Calculated properties

Rb3CaCu2F9 (space group P-3m1) was studied in DFT-r2SCAN, where its total spin moment per formula unit equals 2.00 μB.